Computed values

At the r2SCAN+rVV10 level, BaNiO3-type BaZrSe3 shows a permittivity at 633 nm (ε1) of 9.9 and a permittivity at 633 nm (ε2) of 3.2. At the r²SCAN level, Ba2B12H12 (space group Fm-3) shows a permittivity at 633 nm (ε1) of 1.5 and a permittivity at 633 nm (ε2) of 1.2. At the r²SCAN level, Ca3Au4Ge2 (space group C2/m) shows a permittivity at 633 nm (ε1) of -3.4 and a permittivity at 633 nm (ε2) of 16. At the r²SCAN level, NbSiSb (space group P4/nmm) shows a permittivity at 633 nm (ε1) of 20 and a permittivity at 633 nm (ε2) of 16. At the r²SCAN level, TiNbFe2 (space group P4/mmm) shows a permittivity at 633 nm (ε1) of 2.2 and a permittivity at 633 nm (ε2) of 21. According to r²SCAN, Ag3BO3 (space group R32) has a permittivity at 633 nm (ε1) of 4.7 and a permittivity at 633 nm (ε2) of 3.8. At the r²SCAN level, Mg2Pd8Al (space group C2/m) shows a permittivity at 633 nm (ε1) of -7.4 and a permittivity at 633 nm (ε2) of 19. At the r²SCAN level, Zr6InGa (space group P4/mmm) shows a permittivity at 633 nm (ε1) of -1.6 and a permittivity at 633 nm (ε2) of 21. According to r²SCAN, Y3Pd3Zn (space group Cmcm) has a permittivity at 633 nm (ε1) of -6.7 and a permittivity at 633 nm (ε2) of 13. At the r²SCAN level, LaPd5As2 (space group Immm) shows a permittivity at 633 nm (ε1) of -0.25 and a permittivity at 633 nm (ε2) of 13. According to r²SCAN, Sc2TaRh3 (space group Cmmm) has a permittivity at 633 nm (ε1) of -2.1 and a permittivity at 633 nm (ε2) of 13. According to r²SCAN, La2AgAl7 (space group P4mm) has a permittivity at 633 nm (ε1) of -4.0 and a permittivity at 633 nm (ε2) of 29. According to r²SCAN, Sc5Pt2Sb (space group I4/mcm) has a permittivity at 633 nm (ε1) of -2.8 and a permittivity at 633 nm (ε2) of 13. At the r²SCAN level, LaRh2Cu2B (space group Cmm2) shows a permittivity at 633 nm (ε1) of -0.82 and a permittivity at 633 nm (ε2) of 19. At the r²SCAN level, Y3Ag8 (space group C2/m) shows a permittivity at 633 nm (ε1) of -4.8 and a permittivity at 633 nm (ε2) of 13. At the r²SCAN level, YRhCu4 (space group F-43m) shows a permittivity at 633 nm (ε1) of -1.1 and a permittivity at 633 nm (ε2) of 19.